compound & space group & method & result \\
\hline
CsKSn2O3 & C2 & DFT (PBEsol) & cell volume V 653.3 Å³; number of atoms in the cell 28; volume per atom 23.33 Å³ \\
SrCa2MgPb2 & Pmn21 & DFT (PBE) & cell volume V 414.8 Å³; number of formula units Z 2; volume per atom 34.56 Å³ \\
HgIn2SnP4 & I-42m & r²SCAN+rVV10 & unit cell volume (Z = 2) 404.8 Å³ \\
rock-salt silver bromide & Fm-3m & DFT (PBEsol) & unit cell volume (8 atoms) 182.6 Å³ \\
Pt5Ag4 & I4/mmm & MACE-MPA-0 (machine-learned potential) & unit cell volume (18 atoms) 295.4 Å³ \\
TiNbMoCu5 & P4/mmm & HSE06 hybrid DFT & conventional cell volume 108.6 Å³; number of atoms in the cell 8 \\
beta-CoGa & - & r2SCAN meta-GGA & volume of the unit cell 23.00 Å³; number of atoms in the cell 2 \\
NbMn2Al & Fm-3m & PET-OMat-S (machine-learned potential) & unit cell volume (Z = 4) 217.1 Å³; volume per atom 13.57 Å³ \\